VMoWS4 [Cm] was studied in PBEsol+DMFT (remark: not the ground state), where its maximum dynamically screened moment of a d shell in the paramagnetic state equals 2.716 Bohr magnetons and its largest instantaneous d-shell magnetic moment equals 2.950 Bohr magnetons.
The (11-20) surface plane of Pt2NiCu5 [R3m] (3.9 Å thick) was studied in PBEsol+DMFT, where its maximum dynamically screened moment of a d shell in the paramagnetic state equals 0.716 Bohr magnetons and its largest instantaneous d-shell magnetic moment equals 1.028 Bohr magnetons.
Within PBEsol+DMFT, Nb7Mo [P4/mmm] is found to have a maximum dynamically screened moment of a d shell in the paramagnetic state of 0.139 Bohr magnetons, a largest instantaneous d-shell magnetic moment of 1.749 Bohr magnetons and a QP mass enhancement of 1.115.
Within PBEsol+DMFT, Fe2MnPd [Fm-3m] (at p = 15 GPa) is found to have a maximum dynamically screened moment of a d shell in the paramagnetic state of 2.402 Bohr magnetons and a largest instantaneous d-shell magnetic moment of 2.970 Bohr magnetons.
Within PBEsol+DMFT, Ti2Co4ZnAl [P4/mmm] is found to have a maximum dynamically screened moment of a d shell in the paramagnetic state of 0.148 Bohr magnetons, a largest instantaneous d-shell magnetic moment of 1.620 Bohr magnetons and a QP mass enhancement of 1.335.
Within PBEsol+DMFT, IrCo2Al3 [P4/mmm] is found to have a maximum dynamically screened moment of a d shell in the paramagnetic state of 0.201 Bohr magnetons and a largest instantaneous d-shell magnetic moment of 1.331 Bohr magnetons.
Within PBEsol+DMFT, Ti3Zn2Ga [P-3m1] is found to have a maximum dynamically screened moment of a d shell in the paramagnetic state of 0.283 Bohr magnetons, a largest instantaneous d-shell magnetic moment of 1.713 Bohr magnetons and a QP mass enhancement of 1.305.
FeNi6 [R-3m] was studied in PBEsol+DMFT, where its maximum dynamically screened moment of a d shell in the paramagnetic state equals 2.002 Bohr magnetons and its largest instantaneous d-shell magnetic moment equals 2.479 Bohr magnetons.
Within PBEsol+DMFT, VMnGa [I4mm] is found to have a maximum dynamically screened moment of a d shell in the paramagnetic state of 0.391 Bohr magnetons, a largest instantaneous d-shell magnetic moment of 1.967 Bohr magnetons and a QP mass enhancement of 1.425.
A neutral O vacancy (site 1 of 4) in Fe2P2O7 [P21/c] (44-atom cell) was studied in PBEsol+DMFT, where its maximum dynamically screened moment of a d shell in the paramagnetic state equals 3.882 Bohr magnetons and its largest instantaneous d-shell magnetic moment equals 3.897 Bohr magnetons.
Mo2CrPdN [P4/mmm] was studied in PBEsol+DMFT, where its maximum dynamically screened moment of a d shell in the paramagnetic state equals 0.863 Bohr magnetons, its largest instantaneous d-shell magnetic moment equals 2.219 Bohr magnetons and its QP mass enhancement equals 1.489.
Within PBEsol+DMFT, FeCo [Amm2] (remark: doubtful: the result may owe much to the strain of another method's geometry) is found to have a maximum dynamically screened moment of a d shell in the paramagnetic state of 0.660 Bohr magnetons and a QP mass enhancement of 1.746.
Pd3Se2 [R32] was studied in PBEsol+DMFT, where its maximum dynamically screened moment of a d shell in the paramagnetic state equals 0.030 Bohr magnetons, its largest instantaneous d-shell magnetic moment equals 0.828 Bohr magnetons and its QP mass enhancement equals 1.084.
Within PBEsol+DMFT, Ta3NbFe4Co4Ga4 [P-43m] is found to have a maximum dynamically screened moment of a d shell in the paramagnetic state of 0.564 Bohr magnetons, a largest instantaneous d-shell magnetic moment of 1.748 Bohr magnetons and a QP mass enhancement of 1.832.
TiAgInSn [Pmmm] (on the lattice of ZrAgInSn) was studied in PBEsol+DMFT, where its maximum dynamically screened moment of a d shell in the paramagnetic state equals 0.318 Bohr magnetons, its largest instantaneous d-shell magnetic moment equals 1.739 Bohr magnetons and its QP mass enhancement equals 1.255.
MnFeCoGa [I-4m2] (3 + 3 superlattice) was studied in PBEsol+DMFT, where its maximum dynamically screened moment of a d shell in the paramagnetic state equals 3.271 Bohr magnetons and its largest instantaneous d-shell magnetic moment equals 3.498 Bohr magnetons.